Computed values

r2SCAN meta-GGA predicts that Li4IrCuGe2 (#115) has a closest Ir–Ge contact distance of 2.53 angstrom, a closest Li–Cu contact distance of 2.53 angstrom, a closest Li–Ge contact distance of 2.53 angstrom and a minimum Li–Li interatomic distance of 2.53 angstrom.
r²SCAN+rVV10 gives LaBiS3 (P21/m) a number of 5d electrons per lanthanum atom in filled states of 1.7, a number of 4f electrons per lanthanum atom in filled states of 0.2, an occupied La 4f band center relative to the valence band maximum of -1.55 eV, a number of 6s electrons per bismuth atom in filled states of 2.0, an occupied Bi 6s band center relative to the valence band maximum of -10.03 eV and a number of 6p electrons per bismuth atom in filled states of 2.1.
r²SCAN+rVV10 gives ordered Tl2Te0.5Se2.5 (#87) a resistivity × MFP, worst axis of 29.9 ×10⁻¹⁶ Ω m².
r2SCAN meta-GGA gives CuAl3As2Se2 (#115) (at a temperature of 600 K) a median phonon MFP for thermal transport of 40 nm, a thermal-conductivity-weighted median phonon group velocity of 2.5 km s⁻¹ and a τ_median of heat-conducting phonons of 15 ps.